At the r2SCAN meta-GGA level, WNi3Cu2 (space group P4/mmm) shows a density of 11.57 g/cm³, a nearest-neighbor distance averaged over all atoms of 2.479 Å, a unit-cell edge length a of 2.642 Å and an average Cu-site bond length (12 nearest neighbors) of 2.521 Å.
At the r2SCAN meta-GGA level, LiSc2Hf4Hg2B12 (space group P-3m1) shows a density of 9.21 g/cm³, a signed distance to the hull of all other phases (positive above) of 158 meV atom⁻¹, an atomisation energy per atom of 6.02 eV/atom and a total density of states (TDOS) at E_F of 0.28 per eV per atom.
At the r2SCAN+rVV10 level, SrCuInS3 (space group Cmcm) shows a density of 4.89 g/cm³, a signed distance to the hull of all other phases (positive above) of 59 meV atom⁻¹ and an atomisation energy per atom of 4.18 eV/atom.
According to r2SCAN+rVV10, AuPO4 (space group C2/c) has a density of 6.00 g/cm³, a signed distance to the hull of all other phases (positive above) of -113 meV atom⁻¹ and an atomisation energy per atom of 4.55 eV/atom.
At the r2SCAN meta-GGA level, BaCaMg (space group P4/nmm) shows a density of 2.635 g/cm³, a nearest-neighbor distance averaged over all atoms of 3.555 Å, a unit-cell edge length a of 4.202 Å, a c of 14.39 Å and an average Mg-site bond length (12 nearest neighbors) of 3.810 Å.
According to r2SCAN+U, Ni3Mo2O8(TeO3) (space group C2/m) has a density of 5.40 g/cm³ and a signed distance to the hull of all other phases (positive above) of -4 meV atom⁻¹.
At the r2SCAN+rVV10 level, IrPdIn2 (space group P21) shows a density of 12.63 g/cm³, a signed distance to the hull of all other phases (positive above) of 69 meV atom⁻¹, an atomisation energy per atom of 4.66 eV/atom and a total density of states (TDOS) at E_F of 0.49 per eV per atom.
According to r2SCAN+rVV10, Cd7Zn2S8Cl2 (space group P-4m2) has a density of 4.51 g/cm³, a signed distance to the hull of all other phases (positive above) of 32 meV atom⁻¹ and an atomisation energy per atom of 3.00 eV/atom.